Simulation summary

crystal  space group  case  functional  result
Mg2CdZnSe4  Amm2  -  r2SCAN meta-GGA  lowest optical phonon at the zone centre (negative if imaginary) 39.91 cm⁻¹; mean electronic relative permittivity 5.222; long-wavelength refractive index (mean over directions) 2.285
TiSi2N4  R-3m  -  r2SCAN meta-GGA  computed least direct gap 2.04 eV
CsHP2O6  P-1  -  r2SCAN meta-GGA  mean electron effective mass 0.53 electron masses
L10 NiFe  P4/mmm  Sn substituting for Ni, 25% Sn  DFT (PBEsol)  density of states within about 0.4 eV of the Fermi level 0.869 states/eV per atom; spin polarisation near the Fermi level -45.49 %; net spin moment of the cell 11.4 μB; largest spin moment on one atom 2.509 μB